DFT results

Within MS1, Ba2ZnPb in Fm-3m is found to have a volume of the conventional unit cell (Z = 4) of 597.4 Å³.
RbGeI2Cl in Cm was studied in r2SCAN+rVV10, where its volume of the conventional unit cell equals 371.4 Å³ and its number of atoms in the cell equals 10.
Li2GaAlSe4 in I-42m was studied in DFT-PBEsol, where its volume of the conventional unit cell equals 362.4 Å³, its number of formula units Z equals 2 and its volume per atom equals 22.65 Å³.
Na2PtF6 in P321 was studied in DFT-r2SCAN, where its volume of the conventional unit cell equals 382.9 Å³ and its number of atoms in the cell equals 27.
CdSnNSb in P3m1 was studied in DFT-PBE, where its volume of the conventional unit cell equals 102.7 Å³, its number of formula units Z equals 1 and its volume per atom equals 25.66 Å³.
Within vdW-DF2, Cd2GaBiO6 in R3 is found to have a volume of the conventional unit cell (hexagonal axes, Z = 3) of 410.5 Å³.
BaSc2O2 in I4/mmm was studied in MACE-MPA-0 (machine-learned potential), where its volume of the conventional unit cell (10 atoms) equals 251.4 Å³.
Within MACE-MPA-0 (machine-learned potential), IrMoO5 in Amm2 is found to have a volume of the conventional unit cell (14 atoms) of 190.7 Å³ and a volume per atom of 13.62 Å³.
Within DFT-PBEsol, ordered Al0.5Ga0.5N in R-3m is found to have a volume of the conventional unit cell (hexagonal axes) of 106.2 Å³ and a number of atoms in the cell of 12.
Within r2SCAN+U, SrFe2O4 in P-1 is found to have a volume of the conventional unit cell of 183.4 Å³, a number of formula units Z of 2 and a volume per atom of 13.10 Å³.
In6BP2Sb5 in R3m was studied in DFT-PBEsol, where its volume of the conventional unit cell (hexagonal axes) equals 1258 Å³, its number of atoms in the cell equals 42 and its volume per atom equals 29.96 Å³.
Zr3VC2N2 in R3m was studied in PET-OMAD-S (machine-learned potential), where its volume of the conventional unit cell (hexagonal axes) equals 271.5 Å³ and its number of atoms in the cell equals 24.